DFT results

## P6/mmm ThIr5(0001) on P63/mmc GaS(0001)
r2SCAN+rVV10 with HSE06 band edges results
remark: this method failed a lab check: a barrier's change between two metals on one substrate
n-SBH: 0.650 eV
p-SBH: 1.63 eV

## Ti5Si4(101) [P41212]/CdTe(110) [F-43m] stack
r2SCAN+rVV10 with HSE06 band edges results
remark: this method failed a lab check: a barrier's change between two metals on one substrate
n-SBH: -0.0844 eV
p-SBH: 1.38 eV

## TaAs(001) [I41md]/CaO2(001) [I4/mmm] stack
r2SCAN+rVV10 with HSE06 band edges results
remark: this method failed a lab check: a barrier's change between two metals on one substrate
n-SBH: 4.12 eV
p-SBH: 0.99 eV

## InAs(001)–PdSi interface
r2SCAN with HSE06 band edges results
remark: this method failed a lab check: a barrier's change between two contacts on one III–V crystal; this method failed a lab check: a barrier's change between two nitrides or other such compounds on Si or Ge
n-SBH: -0.39 eV
p-SBH: 0.63 eV

## Er3Si5 on CdS(0001)
r2SCAN with HSE06 band edges results
remark: this method failed a lab check: a barrier's change between two contacts on one III–V crystal; this method failed a lab check: a barrier's change between two nitrides or other such compounds on Si or Ge; 4f levels left out
n-SBH: 0.467 eV
p-SBH: 1.70 eV

## Ir(111)/In2O3(0001) (corundum structure) interface
r2SCAN+rVV10 with HSE06 band edges results
n-SBH: 0.348 eV

## P63/mmc Hf(0001) on Cm AlGa3N4(010) [wurtzite (11-20)]
r2SCAN+rVV10 with HSE06 band edges results
remark: this method failed a lab check: a barrier's change between two metals on one substrate
n-SBH: 0.884 eV
p-SBH: 2.85 eV

## Hf2Ge(211) [I4/mcm]/RbTbS2(0001) [R-3m] stack
r2SCAN+rVV10 with HSE06 band edges results
remark: this method failed a lab check: a barrier's change between two metals on one substrate; 4f levels left out
n-SBH: 2.85 eV
p-SBH: 0.276 eV

## monolayer h-BN on a Bi(0001) electrode
r2SCAN+rVV10 with HSE06 band edges results
n-SBH: 2.811 eV
p-SBH: 2.81 eV

## Sn(100)/BeAl2O4(100) (olivine type) interface
r2SCAN+rVV10 with HSE06 band edges results
n-SBH: 4.97 eV

## HfGe2 on GaSb(110)
r2SCAN with HSE06 band edges results
remark: this method failed a lab check: a barrier's change between two contacts on one III–V crystal; this method failed a lab check: a barrier's change between two nitrides or other such compounds on Si or Ge
n-SBH: 0.364 eV
p-SBH: 0.174 eV

## Immm V3B4(001) on P42/mnm MgF2(100)
r2SCAN+rVV10 with HSE06 band edges results
remark: this method failed a lab check: a barrier's change between two metals on one substrate
n-SBH: 2.10 eV
p-SBH: 7.53 eV

## Ti2O3(0001) [R-3c]/BaSe3(100) [P-421m] stack
r2SCAN+rVV10 with HSE06 band edges results
remark: this method failed a lab check: a barrier's change between two metals on one substrate
n-SBH: 0.35 eV
p-SBH: 1.50 eV

## LaNi2(111) [Fd-3m]/InF3(0001) [R-3c] stack
r2SCAN+rVV10 with HSE06 band edges results
remark: this method failed a lab check: a barrier's change between two metals on one substrate
n-SBH: 0.01 eV
p-SBH: 6.43 eV

## Au(111)/SiO2(100) (rutile structure) interface
r2SCAN+rVV10 with HSE06 band edges results
n-SBH: 2.90 eV
experiment: Au on SiO2 (amorphous): Schottky barrier for electrons 4.1 eV (film, metal Fermi level to SiO2 conduction band edge)

## monolayer ZrSe2 on a Bi(0001) electrode
r2SCAN+rVV10 with HSE06 band edges results
remark: this method failed a lab check: a barrier's change between two contacts, against spectra
n-SBH: 0.201 eV
p-SBH: 0.842 eV

## monolayer GeS on a Pt(111) electrode
r2SCAN+rVV10 with HSE06 band edges results
remark: the sheet didn't stay whole; this method failed a lab check: a barrier's change between two contacts, against spectra
n-SBH: 1.185 eV
p-SBH: 1.214 eV

## Ni(111)/SrF2(110) (fluorite type) interface
r2SCAN+rVV10 with HSE06 band edges results
n-SBH: 3.83 eV

## GaAs(110)–TiSi interface
r2SCAN with HSE06 band edges results
remark: this method failed a lab check: a barrier's change between two contacts on one III–V crystal; this method failed a lab check: a barrier's change between two nitrides or other such compounds on Si or Ge
n-SBH: 0.480 eV
p-SBH: 0.746 eV

## Cr(110)/In2O3(110) (bixbyite structure) interface
r2SCAN+rVV10 with HSE06 band edges results
n-SBH: -0.601 eV

## Si(110)–BaGe6 interface
r2SCAN with HSE06 band edges results
n-SBH: 0.71 eV
p-SBH: 0.41 eV

## RhGa on BAs(110)
r2SCAN with HSE06 band edges results
remark: this method failed its lab check
n-SBH: 1.34 eV
p-SBH: 0.42 eV

## Al(111) [Fm-3m]/KAuO2(011) [Pmmm] stack, coincidence cell 2
r2SCAN+rVV10 with HSE06 band edges results
remark: this method failed a lab check: a barrier's change between two metals on one substrate
n-SBH: 0.857 eV
p-SBH: 2.04 eV

## ZrSi on InAlAs2(110)
r2SCAN with HSE06 band edges results
remark: this method failed a lab check: a barrier's change between two contacts on one III–V crystal; this method failed a lab check: a barrier's change between two nitrides or other such compounds on Si or Ge
n-SBH: 0.43 eV
p-SBH: 0.93 eV

## Lu3Si5 on GaP(001)
r2SCAN with HSE06 band edges results
remark: this method failed a lab check: a barrier's change between two contacts on one III–V crystal; this method failed a lab check: a barrier's change between two nitrides or other such compounds on Si or Ge
n-SBH: 0.80 eV
p-SBH: 1.44 eV

## LaS(100) [Fm-3m]/CuGaTe2(110) [I-42d] stack
r2SCAN+rVV10 with HSE06 band edges results
remark: this method failed a lab check: a barrier's change between two metals on one substrate
n-SBH: 0.529 eV
p-SBH: 0.671 eV

## β-Ga2O3(001)–CoSi interface
r2SCAN with HSE06 band edges results
remark: this method failed its lab check
n-SBH: 0.69 eV
p-SBH: 3.49 eV

## AlGaN2(000-1)–Ta2AlC interface
r2SCAN with HSE06 band edges results
remark: this method failed its lab check
n-SBH: 1.87 eV
p-SBH: 2.31 eV

## P63/mmc Ti2AlC(0001) on P63mc GaN(10-10)
r2SCAN+rVV10 with HSE06 band edges results
remark: this method failed a lab check: a barrier's change between two metals on one substrate
n-SBH: 0.775 eV
p-SBH: 2.42 eV

## film of a-Ga0.8Si0.2O1.6 on GaN
r2SCAN with hybrid band edges results
remark: a learned potential made the glass; this method failed a lab check: barrier for electrons
ΔE_c (Ga0.8Si0.2O1.6 relative to GaN): 1.07 eV

## Ti3AlC(100) [Pm-3m]/MoTe2(0001) [P63/mmc] stack
r2SCAN+rVV10 with HSE06 band edges results
remark: this method failed a lab check: a barrier's change between two metals on one substrate
n-SBH: 0.28 eV
p-SBH: 0.92 eV

## WB2(0001) [P63/mmc]/GaP(110) [F-43m] stack
r2SCAN+rVV10 with HSE06 band edges results
remark: this method failed a lab check: a barrier's change between two metals on one substrate
n-SBH: 1.08 eV
p-SBH: 1.13 eV